Within DFT-r2SCAN, CsTeF5 (space group Pnma) is found to have an isochoric heat capacity (50 K) of 61.6 J/(mol K), an isochoric heat capacity (100 K) of 95.2 J/(mol K), an isochoric heat capacity (200 K) of 134.4 J/(mol K), an isochoric heat capacity (298 K) of 151.9 J/(mol K), an isochoric heat capacity (600 K) of 168.0 J/(mol K) and an isochoric heat capacity (1000 K) of 172.2 J/(mol K).
Within PBEsol+DMFT, Mo3 S7 Se1 V1 (space group P3m1) is found to have an electronic heat capacity coefficient γ of 12.31 mJ/(mol K²).
TiRhAg2 (space group I4/mmm) was studied in PBEsol+DMFT, where its electronic heat capacity coefficient γ equals 4.712 mJ/(mol K²).
a Nb1 O8 Ti1 W2(010) slab (space group Imm2) (6.9 Å thick film) was studied in PBEsol+DMFT, where its electronic heat capacity coefficient γ equals 17.65 mJ/(mol K²).
Within PBEsol+DMFT, Co2 Ta1 (space group Fd-3m) is found to have an electronic heat capacity coefficient γ of 17.829 mJ/(mol K²).
Within PBEsol+DMFT, O7 V2 Y2 (space group C2/m) is found to have an electronic heat capacity coefficient γ of 173.9 mJ/(mol K²).
Within DFT-r2SCAN, Ge1 Ru4 Sn1 Zn2 (space group P4/mmm) is found to have an energy above hull of 65 meV/atom, a cohesive energy of 4.51 eV/atom, a states at Fermi level of 0.79 per eV per atom, an unenhanced Sommerfeld coefficient of 14.96 mJ/(mol K²), a density of 10.66 g/cm³ and a formation energy with spin-orbit coupling of -0.097 eV/atom.
Within PBEsol+DMFT, Co1 Cr2 Rh4 V1 (space group I4/mmm) (pressurized to 3 GPa) is found to have an electronic heat capacity coefficient γ of 60.992 mJ/(mol K²).